{"compound": "ZrIr", "space_group": "P21/m, no. 11", "method": "r²SCAN", "energy above the ground-state hull [meV atom⁻¹]": 30, "atomization energy per atom [eV atom⁻¹]": 7.35, "electronic density of states at the Fermi level N(E_F) [per eV per atom]": 0.54, "unrenormalised electronic heat capacity coefficient [mJ/(mol K²)]": 2.56, "density ρ [g/cm3]": 12.99, "formation energy with SOC [eV atom⁻¹]": -0.932}
{"compound": "BaMg3Zn2", "space_group": "C2/m, no. 12", "method": "r²SCAN", "energy above the ground-state hull [meV atom⁻¹]": 17, "atomization energy per atom [eV atom⁻¹]": 1.82, "electronic density of states at the Fermi level N(E_F) [per eV per atom]": 0.61, "unrenormalised electronic heat capacity coefficient [mJ/(mol K²)]": 8.58, "density ρ [g/cm3]": 3.67}
{"compound": "UFe2Ni", "space_group": "P4/mmm, no. 123", "method": "r²SCAN", "energy above the ground-state hull [meV atom⁻¹]": 159, "atomization energy per atom [eV atom⁻¹]": 4.85, "electronic density of states at the Fermi level N(E_F) [per eV per atom]": 0.83, "unrenormalised electronic heat capacity coefficient [mJ/(mol K²)]": 7.84, "density ρ [g/cm3]": 12.46, "formation energy with SOC [eV atom⁻¹]": -0.035}
{"compound": "Hf6C5", "space_group": "C2/m, no. 12", "method": "r²SCAN", "energy above the ground-state hull [meV atom⁻¹]": 0.0, "atomization energy per atom [eV atom⁻¹]": 7.97, "electronic density of states at the Fermi level N(E_F) [per eV per atom]": 0.21, "unrenormalised electronic heat capacity coefficient [mJ/(mol K²)]": 5.4, "density ρ [g/cm3]": 12.51, "formation energy with SOC [eV atom⁻¹]": -1.041}
{"compound": "CaMo6Se4S4", "space_group": "P1", "method": "r²SCAN", "energy above the ground-state hull [meV atom⁻¹]": 0.0, "atomization energy per atom [eV atom⁻¹]": 4.79, "electronic density of states at the Fermi level N(E_F) [per eV per atom]": 0.28, "unrenormalised electronic heat capacity coefficient [mJ/(mol K²)]": 9.9, "density ρ [g/cm3]": 5.85}
{"compound": "ordered Mg0.5Zn1.5Ni", "space_group": "P6/mmm, no. 191", "method": "r²SCAN", "energy above the ground-state hull [meV atom⁻¹]": 44, "atomization energy per atom [eV atom⁻¹]": 2.78, "electronic density of states at the Fermi level N(E_F) [per eV per atom]": 0.51, "unrenormalised electronic heat capacity coefficient [mJ/(mol K²)]": 3.57, "density ρ [g/cm3]": 6.56}
{"compound": "Ti4C", "space_group": "R-3m, no. 166", "method": "r²SCAN", "energy above the ground-state hull [meV atom⁻¹]": 80, "atomization energy per atom [eV atom⁻¹]": 5.64, "electronic density of states at the Fermi level N(E_F) [per eV per atom]": 0.83, "unrenormalised electronic heat capacity coefficient [mJ/(mol K²)]": 9.80, "density ρ [g/cm3]": 4.48}
{"compound": "HfNb2Si", "space_group": "Cmcm, no. 63", "method": "r²SCAN", "energy above the ground-state hull [meV atom⁻¹]": 76, "atomization energy per atom [eV atom⁻¹]": 6.47, "electronic density of states at the Fermi level N(E_F) [per eV per atom]": 0.77, "unrenormalised electronic heat capacity coefficient [mJ/(mol K²)]": 7.28, "density ρ [g/cm3]": 9.01, "formation energy with SOC [eV atom⁻¹]": -0.503}
{"compound": "La2Mg6Sn3", "space_group": "P-62m, no. 189", "method": "r²SCAN", "energy above the ground-state hull [meV atom⁻¹]": 25, "atomization energy per atom [eV atom⁻¹]": 2.99, "electronic density of states at the Fermi level N(E_F) [per eV per atom]": 0.17, "unrenormalised electronic heat capacity coefficient [mJ/(mol K²)]": 4.4, "density ρ [g/cm3]": 4.45, "formation energy with SOC [eV atom⁻¹]": -0.457}
{"compound": "Hf2RuIr", "space_group": "Cmcm, no. 63", "method": "r²SCAN", "energy above the ground-state hull [meV atom⁻¹]": 51, "atomization energy per atom [eV atom⁻¹]": 7.44, "electronic density of states at the Fermi level N(E_F) [per eV per atom]": 0.47, "unrenormalised electronic heat capacity coefficient [mJ/(mol K²)]": 4.44, "density ρ [g/cm3]": 15.45, "formation energy with SOC [eV atom⁻¹]": -0.911}
{"compound": "Y5Ag2Te", "space_group": "I4/mcm, no. 140", "method": "r²SCAN", "energy above the ground-state hull [meV atom⁻¹]": 32, "atomization energy per atom [eV atom⁻¹]": 4.11, "electronic density of states at the Fermi level N(E_F) [per eV per atom]": 0.61, "unrenormalised electronic heat capacity coefficient [mJ/(mol K²)]": 11.52, "density ρ [g/cm3]": 6.04, "formation energy with SOC [eV atom⁻¹]": -0.529}
{"compound": "CrMn6P4", "space_group": "P-6m2", "method": "r²SCAN", "energy above the ground-state hull [meV atom⁻¹]": 45, "atomization energy per atom [eV atom⁻¹]": 3.82, "electronic density of states at the Fermi level N(E_F) [per eV per atom]": 0.34, "unrenormalised electronic heat capacity coefficient [mJ/(mol K²)]": 8.8, "density ρ [g/cm3]": 6.09}
{"compound": "BaCaPt2Sn4", "space_group": "Amm2", "method": "r²SCAN", "energy above the ground-state hull [meV atom⁻¹]": 78, "atomization energy per atom [eV atom⁻¹]": 4.32, "electronic density of states at the Fermi level N(E_F) [per eV per atom]": 0.34, "unrenormalised electronic heat capacity coefficient [mJ/(mol K²)]": 6.40, "density ρ [g/cm3]": 8.48, "formation energy with SOC [eV atom⁻¹]": -0.741}
{"compound": "La7Ge3", "space_group": "P63mc, no. 186", "method": "r²SCAN", "energy above the ground-state hull [meV atom⁻¹]": 0.0, "atomization energy per atom [eV atom⁻¹]": 4.61, "electronic density of states at the Fermi level N(E_F) [per eV per atom]": 0.45, "unrenormalised electronic heat capacity coefficient [mJ/(mol K²)]": 10.5, "density ρ [g/cm3]": 6.14}
{"compound": "Ta3W", "space_group": "P2/m, no. 10", "method": "r²SCAN", "energy above the ground-state hull [meV atom⁻¹]": 28, "atomization energy per atom [eV atom⁻¹]": 7.99, "electronic density of states at the Fermi level N(E_F) [per eV per atom]": 0.95, "unrenormalised electronic heat capacity coefficient [mJ/(mol K²)]": 9.00, "density ρ [g/cm3]": 17.33, "formation energy with SOC [eV atom⁻¹]": -0.034}
{"compound": "La6BiAs3Te2", "space_group": "C2/m", "method": "r²SCAN+rVV10", "energy above the ground-state hull [meV atom⁻¹]": 7, "atomization energy per atom [eV atom⁻¹]": 5.30, "electronic density of states at the Fermi level N(E_F) [per eV per atom]": 0.39, "unrenormalised electronic heat capacity coefficient [mJ/(mol K²)]": 11.0, "density ρ [g/cm3]": 6.61, "formation energy with SOC [eV atom⁻¹]": -1.793}